Calculated properties

compound; space group; system; method; electron work function [eV]
orthorhombic Ca2YAu3; Cmmm, orthorhombic; (110) face, top layer Ca, then Au and Y; r²SCAN; 2.95
Cu2HgGeTeSe3; Cm; (110) surface, ending in Hg over Te; r2SCAN+rVV10; 4.94
Ho2CoIn8; P4/mmm; (101) surface, ending in In over Ho; r²SCAN; 3.70
orthorhombic Y4RhPd3; Pmm2, orthorhombic; (010) face, top layer Y2Pd2, then Y2RhPd; r²SCAN; 3.41
rhombohedral Cu2NiMn3O8; R-3m, rhombohedral; (01-12) face, top layer a half-occupied layer of Cu, then Mn2O4; r²SCAN; 4.99
orthorhombic Ti3AlO; Cmcm, orthorhombic; (130) face, top layer Al, then 3 Ti; r²SCAN; 3.91
tetragonal TiRh8; I4/mmm, tetragonal; (411) face; r²SCAN; 4.70
Ni3In; P63/mmc; (0001) surface, 8.3 Å film; GGA-PBEsol; 4.83